Calculated properties

## ZnMg<sub>30</sub>CaO<sub>32</sub> (P4/mmm)
DFT (r2SCAN) results
formation enthalpy: -2.92 eV per atom

## DyCo4B (#191)
DFT (r2SCAN) results
formation enthalpy: -0.22 eV per atom